Simulation summary

tetragonal intermetallic Ti2Os (space group #139) by r2SCAN+rVV10, harmonic -> band-edge frequency ratio f_upper/f_lower of the first phononic bandgap calculated with r2SCAN (1 if no gap exists) 1, ZPVE (r²SCAN) 38.1 meV/atom, phonon entropy at 298 K calculated with r2SCAN 83.7 J/(mol K), C_v (r2SCAN, harmonic, T = 298 K) 68.7 J/(mol K)
tetragonal tantalum niobium bromide (Ta2NbBr7) (space group #139) by r2SCAN+D4, harmonic -> band-edge frequency ratio f_upper/f_lower of the first phononic bandgap calculated with r2SCAN (1 if no gap exists) 1.05, ZPVE (r²SCAN) 25.8 meV/atom, phonon entropy at 298 K calculated with r2SCAN 393 J/(mol K)